Computed values

Tm2Ti2O7 in Fd-3m / r2SCAN meta-GGA / 5d orbital population per Tm atom (occupied states): 1.1 / occupied Tm 5d band centre relative to the VBM: -3.08 eV / 3d orbital population per Ti atom (occupied states): 1.9 / occupied Ti 3d band centre relative to the VBM: -3.31 eV / 2p orbital population per O atom (occupied states): 4.9 / occupied O 2p band centre relative to the VBM: -2.34 eV
CeGaSbO6 in P-31c / r2SCAN meta-GGA / formation energy relative to the convex hull: 46 meV atom⁻¹ / E_coh per atom: 5.33 eV atom⁻¹ / density: 6.31 g cm⁻³ / E_form (SOC): -2.389 eV atom⁻¹